First-principles data

crystal & space group & case & theory & remark & result \\
\hline
Ni-Cu compound Ni$_5$Cu & P4/mmm & - & r2SCAN + spin-orbit coupling & - & net spin magnetization 0.66 T \\
BaCu2O3 & Cmmm & - & HSE06 & doubtful: it includes the strain energy of another functional's geometry & formation energy from the elements -1.25 eV/atom \\
La$_2$HfN$_2$S$_2$ & I4/mmm & - & r2SCAN & - & averaged LO-phonon energy E$_{LO}$ 47 meV \\
(100)-oriented Sn$_4$PSe$_3$ surface & I4/mmm & thickness t = 8.7 Å & HISS & doubtful & work function Φ 4.35 eV \\
Mg-Cu-Au compound Mg$_2$Cu$_2$Au$_3$ & Cmmm & - & r2SCAN & - & magnesium electric field gradient (V$_{zz}$) -0.37 ×10²¹ V/m²; (V$_{xx}$ − V$_{yy}$)/V$_{zz}$ at the Mg site 0.36; Mg NQCC (absolute value) 1.80 MHz; highest nuclear quadrupole resonance frequency of magnesium 0.526 MHz; copper electric field gradient (V$_{zz}$) -1.80 ×10²¹ V/m²; (V$_{xx}$ − V$_{yy}$)/V$_{zz}$ at the Cu site 0.33 \\
Fe9Ga7O24 & P1 & - & r2SCAN+U & - & ΔE$_{hull}$ 18 meV atom⁻¹; crystallographic density D$_x$ 5.43 g/cm³ \\
Al4TeSe5 & C2 & - & HSE06 & - & photon energy at which the absorption coefficient reaches 10 μm⁻¹ 3.041 eV; power reflection coefficient at 589 nm 30.18 %; index of refraction at 589 nm 3.437; optical extinction coefficient at a wavelength of 589 nm 0.064; index of refraction at 193 nm 2.451; optical extinction coefficient at a wavelength of 193 nm 2.771 \\
SnCSi$_6$ & Pmm2 & - & PBEsol & - & mean atomic volume 18.2 Å³/atom \\
F-43m AlP(110) on Cmm2 V2MoO8(010) & - & - & r2SCAN+rVV10 & - & minimum distance across the interface d$_{min}$ 1.67 angstrom \\
radium americium tungsten oxide (Ra$_2$AmWO$_6$) & Fm-3m & - & r2SCAN+U & - & plasma frequency 0.78 eV; root-mean-square Fermi velocity 1.52 ×10⁵ m/s; λ × ρ$_0$ 147 ×10⁻¹⁶ Ω m²; degree of spin polarization of the current 100 % \\
a-As$_{0.06}$Se$_{0.68}$S$_{0.26}$ & - & - & r2SCAN with HSE06's shift & a learned potential made the glass & index of refraction at 1550 nm 2.507 \\
V-Ni-Ru compound V$_5$NiRu$_6$ & Immm & - & r2SCAN & - & G-modulus 89.6 GPa; E 240 GPa; transverse contraction ratio 0.34; crystallographic density D$_x$ 9.67 g/cm³; bulk modulus under hydrostatic loading 252 GPa; universal elastic anisotropy index 0.69 \\
europium osmium rhodium boride (EuOsRhB$_2$) & F222 & - & r2SCAN & - & electronic density of states at the Fermi level N(E$_F$) 0.74 per eV per atom \\
spinel MgGa$_2$O$_4$ & Fd-3m & for T = 600 K & r2SCAN & - & 3rd-order/2nd-order force ratio in percent for thermal displacements with classical statistics 20; Γ$_{4ph}$ as a percentage of Γ$_{total}$ for heat-carrying phonons 6; coherences' conductivity κ$_C$ as a percentage of total lattice thermal conductivity 9 \\
Ti-Mn-Ga compound Ti$_2$Mn$_3$Ga & P6$_3$/mmc & - & r2SCAN & - & bulk modulus K 82 GPa \\
BiCoSe & P213 & Bi vacancy, in the growth that favours it most & r2SCAN with HSE06 band edges & - & E$_f$(q = +3, E$_F$ = E$_{VBM}$) 0.94 eV; E$_f$(q = +2, E$_F$ = E$_{VBM}$) 1.16 eV \\